DFT results

Formula & Space group & Theory & net spin moment [μB/atom] \\
\hline
LuScIr & Pnma & DFT (r2SCAN) & 0.00 \\